DFT results

Within r²SCAN, PtAu6In (space group Amm2) is found to have a density of states at the Fermi level with spin-orbit coupling of 0.34 per eV per atom.
Within r²SCAN, Au4BiPd3 (space group I4/mmm, #139) is found to have a density of states at the Fermi level with spin-orbit coupling of 0.37 per eV per atom.
Within r²SCAN, ordered Hf0.5Ti0.5Al2 (space group F-43m, #216) is found to have a density of states at the Fermi level with spin-orbit coupling of 0.22 per eV per atom and an atomization energy per atom with SOC of 4.62 eV per atom.
Within r²SCAN, Ba2AuIn3 (space group Cm) is found to have a density of states at the Fermi level with spin-orbit coupling of 0.65 per eV per atom.
MgRh4Sn2 (space group R-3m) was studied in r²SCAN, where its density of states at the Fermi level with spin-orbit coupling equals 0.37 per eV per atom.
MnCr2SbO8 (space group Cmmm) was studied in r2SCAN+U, where its density of states at the Fermi level with spin-orbit coupling equals 0.17 per eV per atom.
Within r²SCAN, Be9NbTa2 (space group R-3m, #166) is found to have a density of states at the Fermi level with spin-orbit coupling of 0.26 per eV per atom and an atomization energy per atom with SOC of 4.91 eV per atom.
Within r²SCAN, Cu4Pd3Pt (space group P4/mmm, #123) is found to have a density of states at the Fermi level with spin-orbit coupling of 0.58 per eV per atom.